First-principles data

r²SCAN shifted to the HSE06 gap run on Bi₂W₃O₁₀(TeO₃)₂ (space group C2/c) finished: refractive index extrapolated to infinite wavelength = 2.27, ion-clamped dielectric constant = 5.13, n(589 nm) = 2.35, optical birefringence (λ → ∞) = 0.070, birefringence at a wavelength of 589 nm = 0.083, Abbe number Vd = 20
r²SCAN run on Y₂PdZn₃ (space group Pmm2) finished: CIELAB lightness L* = 87, a* = -4, CIE b* = 20, CIELAB chroma = 20